* Rb4VS4 (P4_2/nmc): r2SCAN+rVV10 field gradient Vzz (Rb) 2.77 ×10²¹ V/m², field gradient's asymmetry (Rb) 0.31, quadrupole coupling size (Rb) 8.94 MHz, highest NQR line (Rb) 4.54 MHz, field gradient Vzz (V) -6.39 ×10²¹ V/m², field gradient's asymmetry (V) 0.00
* Ca2FeIrO6 (P2_1/c): r2SCAN+U field gradient Vzz (Ca) -2.31 ×10²¹ V/m², field gradient's asymmetry (Ca) 0.11, quadrupole coupling size (Ca) 2.28 MHz, highest NQR line (Ca) 0.488 MHz, field gradient Vzz (Fe) 3.48 ×10²¹ V/m², field gradient's asymmetry (Fe) 0.44
* Sc6Au2CO (Fm-3m): r²SCAN field gradient Vzz (Sc) -5.65 ×10²¹ V/m², field gradient's asymmetry (Sc) 0.00, quadrupole coupling size (Sc) 30.0 MHz, highest NQR line (Sc) 6.44 MHz, field gradient Vzz (Au) 0.00 ×10²¹ V/m², field gradient Vzz (C) 0.00 ×10²¹ V/m²
* CaGd2Cu2Al7 (R-3m): r²SCAN field gradient Vzz (Ca) 0.92 ×10²¹ V/m², field gradient's asymmetry (Ca) 0.00, quadrupole coupling size (Ca) 0.912 MHz, highest NQR line (Ca) 0.195 MHz, field gradient Vzz (Gd) 2.87 ×10²¹ V/m², field gradient's asymmetry (Gd) 0.00
* KCeSeS (R3m): r2SCAN+rVV10 field gradient Vzz (K) -1.22 ×10²¹ V/m², field gradient's asymmetry (K) 0.00, quadrupole coupling size (K) 1.78 MHz, highest NQR line (K) 0.889 MHz, field gradient Vzz (Se) 0.88 ×10²¹ V/m², field gradient's asymmetry (Se) 0.00
* TaNbMnRu (P4mm): r²SCAN field gradient Vzz (Ru) 0.58 ×10²¹ V/m², field gradient's asymmetry (Ru) 0.00, quadrupole coupling size (Ru) 6.47 MHz, highest NQR line (Ru) 1.94 MHz
* Sc4Ti2Ge3C3 (C2/c): r²SCAN field gradient Vzz (Ti) 1.70 ×10²¹ V/m², field gradient's asymmetry (Ti) 0.14, quadrupole coupling size (Ti) 10.2 MHz, highest NQR line (Ti) 2.17 MHz
* VCo5Al4 (P4/mmm): r²SCAN field gradient Vzz (V) 2.22 ×10²¹ V/m², field gradient's asymmetry (V) 0.22, quadrupole coupling size (V) 2.80 MHz, highest NQR line (V) 0.596 MHz